Simulation summary

We ran PBEsol+DMFT on Fe2Pt2Ni3 [Cmmm] and found that its long-time d-shell moment in the paramagnet (maximum over sites) is 2.200 Bohr magnetons and its largest instantaneous d-shell moment m_inst is 2.580 Bohr magnetons. We ran HSE06 on K4Zr5O12 [P-3m1] and found that its calculated smallest direct gap is 4.64 eV. We ran r²SCAN on RbK2YI6 [R-3] and found that its V/N is 50.0 Å3/atom. When Cu6Zn6In [Immm] is calculated with r²SCAN, the unscreened Drude plasma energy is 5.83 eV, the minimum unscreened plasma energy over polarizations is 5.42 eV, the lowest plasmon energy is 12.11 eV, the −Re(ε)/Im(ε) at a wavelength of 633 nm is 1.1, the solar energy absorption of an opaque layer is 22 % and the visible light transmittance of a 10 nm film is 16 %. We ran r²SCAN+rVV10 on the (101) face of gamma-ZrH (10.8 Å film) (remark: doubtful: it includes the strain energy of another functional's geometry) and found that its surface energy σ is 1.82 J m-2. We ran r²SCAN on NbNiGa [P63/mmc] and found that its partial DOS of Nb 4d states at E_F per eV and Nb atom is 1.20, its partial DOS of Ni 3d states at E_F per eV and Ni atom is 0.78, its partial DOS of Ga 4s states at E_F per eV and Ga atom is 0.033 and its partial DOS of Ga 4p states at E_F per eV and Ga atom is 0.29. We ran PET-OMat-S (machine-learned potential) on Hf5AlRh4 [P4/mmm] and found that its lowest ω_opt(Γ) (< 0 if imaginary) is 39.03 cm-1. We ran r²SCAN on Al5PSb4 [R3m] (at 4.5 GPa) and found that its lowest ω_opt(Γ) (< 0 if imaginary) is 38.94 cm-1, its lattice thermal conductivity at room temperature, averaged over x, y and z is 26.69 W m-1 K-1, its κ_ph(300 K) perpendicular to the c axis is 29.09 W m-1 K-1 and its isotopically pure lattice thermal conductivity κ_pure at room temperature, averaged over x, y and z is 27.11 W m-1 K-1. When amorphous Cu72Nb28 is calculated with r²SCAN (remark: a learned potential made the glass; the alloy has partly unmixed), the Kubo–Greenwood ρ_dc at room temperature is 127 μΩ·cm. When a Be_B center in Ba2BN2F [Pnma] (in the growth that favours it most) is calculated with r²SCAN with HSE06 band edges, the defect formation energy with E_F halfway between the VBM and CBM is 1.06 eV. We ran r²SCAN on ZnGeTeO6 [P312] (at 300 K) and found that its frequency at 50% cumulative lattice thermal conductivity is 84 cm-1 and its frequency at 90% cumulative lattice thermal conductivity is 316 cm-1. When cubic Rb2MnF6 is calculated with r²SCAN+U and HSE06, the band center of the strongest IR absorption is 623 cm-1, the integrated intensity of the strongest infrared absorption band is 1262 km/mol, the total IR intensity is 1570 km/mol and the highest polar LO phonon frequency is 676 cm-1.